r²SCAN with spin–orbit coupling gives RuNi9Ti2 (P4/mmm) a magnetic anisotropy constant of 0.97 MJ/m³ and a magnetic anisotropy energy of 0.42 meV per magnetic atom.
r²SCAN gives PdVB (Cmcm) a computed band gap of 0.0 eV.
r²SCAN predicts that BaCaAlF7 (P2/c) has a hole mass (along a) of 24 m_e.
PBEsol+DMFT predicts that MoFePb2O6 (Fm-3m) (on the lattice of Ba2FeMoO6) has a largest lasting moment of a d shell in the paramagnet of 4.748 μB and a largest instantaneous moment of a d shell of 4.773 μB.
r²SCAN+U predicts that Cr4OF11 (P-1) has an electron mass (at 3° from the normal to the ac plane) of 13 m_e and an electron mass (at 2° from a) of 23 m_e.
PBEsol gives PdNiSr2B2N2 (P-4m2) a net moment of 0.0 μB/atom.
PBEsol gives Ag5F6 (C2/m) a volume of 15 Å³/atom.
PET-OMAD-S+D3(BJ) (machine-learned potential) gives SnLa2MgO6 (R-3) (+2.4% uniaxial strain along [0001]) a lowest optical phonon at the zone centre (negative if imaginary) of 43.96 cm⁻¹.
r²SCAN+rVV10 predicts that TlTe (Fm-3m) has a spin polarisation of the current, negative for the minority spin of 0.00 %, a root-mean-square Fermi velocity of 10.20 10⁵ m/s, a lowest plasma frequency of any direction of 6.42 eV, a resistivity times mean free path of 12.2 10⁻¹⁶ Ω m², a resistivity times mean free path, along the best axis of 12.2 10⁻¹⁶ Ω m² and a resistivity times mean free path, along the worst axis of 12.2 10⁻¹⁶ Ω m².
r²SCAN gives a neutral Si(Ge) center (site 2 of 2) in Ge2Si3C3 (Pm) (32-atom cell) a largest shift of a host atom of 0.275 Å.
RPA@r²SCAN gives BaLi2Se2 (P-3m1) an energy of formation of -1.8 eV/atom.
r²SCAN gives PtTiBa (P4/nmm) a field gradient Vzz (Ba) of -2.54 ×10²¹ V/m², a field gradient's asymmetry (Ba) of 0.00, a quadrupole coupling size (Ba) of 14.5 MHz, a highest NQR line (Ba) of 7.24 MHz, a field gradient Vzz (Ti) of 3.10 ×10²¹ V/m² and a field gradient's asymmetry (Ti) of 0.00.
HSE06 predicts that TaLuSe4 (P2/c) (+5.4% shear strain between [001] and [010]) has a computed smallest direct gap of 1.314 eV and a hole mass (harmonic mean over directions) of 0.355 m_e.
vdW-DF2 gives AgC6F5 (Cmcm) a computed smallest direct gap of 3.453 eV.
r²SCAN predicts that the (100) surface of B20 RhSi (P213) (ending in RhSi over RhSi) has a work function of 4.5 eV.
r²SCAN predicts that La3Ni2Ag4 (C2/m) has an electrons per atom (filled shells, Ag 4d) of 9.8 and a band centre from the Fermi level (filled shells, Ag 4d) of -5.18 eV.